Calculated properties

r²SCAN gives Sn2ZnLi2 in #141 an EFG asymmetry parameter η at the Sn site of 0.92.
r²SCAN gives Nb3MgSr4O12 in #229 an EFG asymmetry parameter η at the Nb site of 0.00, a magnitude of the Nb quadrupole coupling constant of 88.9 MHz and a frequency of the uppermost Nb NQR line of 14.8 MHz.